Simulation summary

Task: estimate the DFT (r2SCAN) result for intermetallic Nb2V3Mn (R-3m).
Answer: electrons per atom (filled shells, Nb 4d) 4.3, band centre from the Fermi level (filled shells, Nb 4d) -1.94 eV, electrons per atom (filled shells, V 3d) 3.9, band centre from the Fermi level (filled shells, V 3d) -1.66 eV, electrons per atom (filled shells, Mn 3d) 5.9 and band centre from the Fermi level (filled shells, Mn 3d) -1.89 eV

Q: What does r2SCAN+U give for NaCuCrCl6 (C2)?
A: The electrons per atom (filled shells, Cu 3d) is 9.3, the band centre from the valence band top (filled shells, Cu 3d) is -3.49 eV, the electrons per atom (filled shells, Cr 3d) is 4.4, the band centre from the valence band top (filled shells, Cr 3d) is -2.23 eV, the electrons per atom (filled shells, Cl 3p) is 5.5 and the band centre from the valence band top (filled shells, Cl 3p) is -2.08 eV.